Calculated properties

Calculations on ZrMg (space group R-3m, No. 166) with EAM (force field) yield a cell volume V (hexagonal axes, 6 atoms) of 130.6 Å³.
With r2SCAN, we obtain for Re2Mo3W3Zr4 (space group C2/m, No. 12) a cell volume V of 435.1 Å³ and a number of formula units Z of 2.
Calculations on AlGaAsP (space group Cm, No. 8) with r2SCAN yield a cell volume V of 517.9 Å³, a number of formula units Z of 6 and a volume per atom of 21.58 Å³.
With optB86b-vdW, we obtain for SnO (space group P2_13, No. 198) a cell volume V (Z = 4) of 143.9 Å³.
Calculations on Sn2Zn2Se3Te (space group Cm, No. 8) with HSE06 (remark: doubtful: it relaxed to a cell whose proportions differ from the given one's by over 8%) yield a cell volume V of 484.1 Å³ and a number of formula units Z of 2.
With r2SCANh, we obtain for TlGe52Bi (space group R3m, No. 160) a cell volume V (hexagonal axes, 162 atoms) of 3754 Å³.
Calculations on Ca3SiN3 (space group R-3, No. 148) with LDA yield a cell volume V (hexagonal axes) of 616.0 Å³, a number of atoms in the cell of 42 and a volume per atom of 14.67 Å³.
With PBEsol+U, we obtain for tetragonal SnSrO3 (space group I4/mcm, No. 140) a cell volume V of 265.8 Å³, a number of atoms in the cell of 20 and a volume per atom of 13.29 Å³.
Calculations on B2 AlRu (space group Pm-3m) with revTPSS yield a cell volume V (Z = 1) of 26.51 Å³.
With r2SCAN, we obtain for Al8Ga4SrO19 (space group P6_3/mmc, No. 194) a cell volume V (64 atoms) of 613.8 Å³.
Calculations on ZrTi2N4 (space group Cmcm) with r2SCAN yield a cell volume V of 290.4 Å³ and a number of atoms in the cell of 28.
Calculations on Sn3Rh4Mg (space group I4/mmm, No. 139) with r2SCAN yield a cell volume V (16 atoms) of 260.5 Å³.